Calculated properties

CaZn2Ga2N4 (space group #8) by PET-OMat-S (machine-learned potential) -> conventional cell volume 227.1 Å³, number of formula units Z 2, volume per atom 12.62 Å³